Calculated properties

| Formula | Method | Result |
|---|---|---|
| V₃Ge(110) on AlInP₂(100) [zincblende (110)] | r2SCAN+rVV10 | shortest distance across 2.27 Å; interface dipole -0.892 eV |
| Cu₃TaSe₄(110) on SnO₂(100) | r2SCAN+rVV10 | shortest distance across 1.92 Å |
| Au(111) on ZnTe(111)A, lattice match 4 | r2SCAN+rVV10 | shortest distance across 2.62 Å; interface dipole 0.189 eV |
| LuS(100) on MgAs₄(100) | r2SCAN+rVV10 | shortest distance across 2.70 Å; interface dipole -2.07 eV |
| Fm-3m TiN(100) on I4/mcm TlSe(211) | r2SCAN+rVV10 | shortest distance across 2.47 Å; interface dipole -1.61 eV |
| Nb₃Ge(100) on Sr₂Sn(100) | r2SCAN+rVV10 | shortest distance across 2.91 Å; interface dipole 1.93 eV |
| Cmcm ZrTe5(010) on P63/mmc LiNbO2(0001) | r2SCAN+rVV10 | shortest distance across 2.70 Å; interface dipole 2.77 eV |
| Pm-3m MgPd(110) on P42/mnm GeO2(110) | r2SCAN+rVV10 | shortest distance across 2.18 Å; interface dipole -1.45 eV |
| Cu(111) on K₂O(111), lattice match 2 | r2SCAN+rVV10 | shortest distance across 3.16 Å; interface dipole 2.88 eV |
| RuO₂(100) on WO₃(001) | r2SCAN+rVV10 | shortest distance across 1.90 Å; interface dipole -0.89 eV |
| YPt₃(100) on CoAl₂O₄(100) | r2SCAN+rVV10 | shortest distance across 2.10 Å; interface dipole -1.99 eV |
| HoAs(100) on Sc₂Te₃(001) | r2SCAN+rVV10 | shortest distance across 3.03 Å; interface dipole -0.631 eV |
| cubic C(111) on ZrSe₂(0001) | r2SCAN+rVV10 | shortest distance across 1.99 Å |
| V(110) on hexagonal GaN(101̄0) | r2SCAN+rVV10 | shortest distance across 1.91 Å; interface dipole 0.879 eV |
| Cd(0001) on Ba₄As₂O(101) | r2SCAN+rVV10 | shortest distance across 2.67 Å; interface dipole 1.87 eV |
| P6422 TaSi2(10-10) on F-43m ErNiSb(100) | r2SCAN+rVV10 | shortest distance across 2.20 Å; interface dipole 0.20 eV |
| I41/amd BaCu2O2(001) on R-3m NaInSe2(10-14) | r2SCAN+rVV10 | shortest distance across 2.16 Å |
| Pm-3m TiRu(110) on I-43d Bi4Si3O12(110) | r2SCAN+rVV10 | shortest distance across 1.85 Å; interface dipole 0.405 eV |
| Cu₂O(110) on cubic GeTe(110) | r2SCAN+rVV10 | shortest distance across 2.36 Å; interface dipole -0.163 eV |
| TiB₂(0001) on CaCO₃(0001) | r2SCAN+rVV10 | shortest distance across 1.96 Å; interface dipole 4.56 eV |
| Mo(110) on BeP₂(111̄) | r2SCAN+rVV10 | shortest distance across 2.41 Å; interface dipole -0.0449 eV |
| Be(101̄0) on monoclinic ZrO₂(111̄) | r2SCAN+rVV10 | shortest distance across 1.58 Å; interface dipole 0.87 eV |
| TiGa₃(001) on CaF₂(110) | r2SCAN+rVV10 | shortest distance across 2.20 Å; interface dipole 2.66 eV |
| CuAl₂(110) on As₂Te₃(100) | r2SCAN+rVV10 | shortest distance across 2.44 Å; interface dipole 0.10 eV |